Computed values

With r2SCAN, we obtain for KIrZnH6 (space group P312) an elastic constant (C11) of 96.8 GPa, an elastic constant (C12) of 49.0 GPa, an elastic constant (C13) of 15.0 GPa, an elastic constant (C33) of 50.7 GPa, an elastic constant (C44) of 7.3 GPa and an elastic constant (C15) of 0.9 GPa.
With r2SCAN+rVV10, we obtain for Ga2SbAs (space group I-42d) an elastic constant (C11) of 103 GPa, an elastic constant (C12) of 45.2 GPa, an elastic constant (C13) of 45.6 GPa, an elastic constant (C33) of 101 GPa, an elastic constant (C44) of 51.8 GPa and an elastic constant (C66) of 51.3 GPa.
With r2SCAN, we obtain for Y2ZnGa (space group P4/mmm) an elastic constant (C11) of 104 GPa, an elastic constant (C12) of 49.3 GPa, an elastic constant (C13) of 50.4 GPa, an elastic constant (C33) of 110 GPa, an elastic constant (C44) of 58.7 GPa and an elastic constant (C66) of 56.2 GPa.
Calculations on K2AuAs (space group Cmcm) with r2SCAN+rVV10 yield an elastic constant (C44) of 22.1 GPa, an elastic constant (C55) of 7.4 GPa and an elastic constant (C66) of 7.2 GPa.
Calculations on YSc5P6 (space group C2/m) with r2SCAN yield an elastic constant (C44) of 79.6 GPa, an elastic constant (C55) of 79.3 GPa, an elastic constant (C66) of 66.8 GPa, an elastic constant (C15) of -17.4 GPa, an elastic constant (C25) of 17.2 GPa and an elastic constant (C35) of 0.0 GPa.
With r2SCAN, we obtain for MnAl (space group Pmma) an elastic constant (C44) of 70.7 GPa, an elastic constant (C55) of 42.9 GPa and an elastic constant (C66) of 110 GPa.
Calculations on SrCaMnSe3 (space group Cmcm) with r2SCAN+rVV10 (remark: elastically unstable) yield an elastic constant (C11) of 92.8 GPa, an elastic constant (C12) of 30.9 GPa, an elastic constant (C13) of 19.4 GPa, an elastic constant (C22) of 68.9 GPa, an elastic constant (C23) of 17.0 GPa and an elastic constant (C33) of 55.6 GPa.
With r2SCAN, we obtain for Sc4NTe3 (space group Cmmm) an elastic constant (C11) of 136 GPa, an elastic constant (C12) of 70.3 GPa, an elastic constant (C13) of 57.4 GPa, an elastic constant (C22) of 106 GPa, an elastic constant (C23) of 35.7 GPa and an elastic constant (C33) of 146 GPa.